First-principles data

Formula; Method; Remark; Result
InGaAs2(001) [zincblende (100)] with a PdSe(001) overlayer; r2SCAN+rVV10 with HSE06 band edges; -; Ev(PdSe) - Ev(InGaAs2) -0.47 eV
SnSb2Te4(0001) with a GdTaO4(001) overlayer, fit 2; r2SCAN+rVV10 with HSE06 band edges; 4f levels left out; "Ev(GdTaO4) - Ev(SnSb2Te4) -3.30 eV; Ec(GdTaO4) - Ec(SnSb2Te4) 2.09 eV"
AlSb(110) with a LiI(100) overlayer; r2SCAN+rVV10 with HSE06 band edges; -; "Ev(LiI) - Ev(AlSb) -2.57 eV; Ec(LiI) - Ec(AlSb) 0.837 eV"
I-42d SiO2(100) on P-4m2 InGaAs2(100) [zincblende (110)]; r2SCAN+rVV10 with HSE06 band edges; -; "Ev(SiO2) - Ev(InGaAs2) -4.35 eV; Ec(SiO2) - Ec(InGaAs2) 2.92 eV"
BaS3(101) with an YTaO4(010) overlayer; r2SCAN+rVV10 with HSE06 band edges; -; "Ev(YTaO4) - Ev(BaS3) -3.12 eV; Ec(YTaO4) - Ec(BaS3) 0.0619 eV"
R-3m RbSmO2(10-14) on Ia-3 Gd2O3(110); r2SCAN+rVV10 with HSE06 band edges; 4f levels left out; "Ev(RbSmO2) - Ev(Gd2O3) 0.496 eV; Ec(RbSmO2) - Ec(Gd2O3) -0.0114 eV"
PdS(101) with a tetragonal ZrO2(100) overlayer; r2SCAN+rVV10 with HSE06 band edges; -; "Ev(ZrO2) - Ev(PdS) -1.58 eV; Ec(ZrO2) - Ec(PdS) 3.23 eV"
KAlF4(001) with a Bi4Si3O12(100) overlayer; r2SCAN+rVV10 with HSE06 band edges; -; "Ev(Bi4Si3O12) - Ev(KAlF4) 0.465 eV; Ec(Bi4Si3O12) - Ec(KAlF4) -4.40 eV"
R3m Sb2TeSe2(0001) on F-43m InP(111)B; r2SCAN+rVV10 with HSE06 band edges; -; "Ev(Sb2TeSe2) - Ev(InP) -0.444 eV; Ec(Sb2TeSe2) - Ec(InP) -1.32 eV"
F-43m ZnS(110) on C2/m As2Te3(100); r2SCAN+rVV10 with HSE06 band edges; -; "Ev(ZnS) - Ev(As2Te3) -1.27 eV; Ec(ZnS) - Ec(As2Te3) 1.47 eV"
R-3c Ga2O3(0001) on Fm-3m Mg2Si(111); r2SCAN+rVV10 with HSE06 band edges; -; "Ev(Ga2O3) - Ev(Mg2Si) -4.11 eV; Ec(Ga2O3) - Ec(Mg2Si) -0.02 eV"
BaCeO3(010) with a K2MgH4(001) overlayer; r2SCAN+rVV10 with HSE06 band edges; -; "Ev(K2MgH4) - Ev(BaCeO3) 0.61 eV; Ec(K2MgH4) - Ec(BaCeO3) 1.32 eV"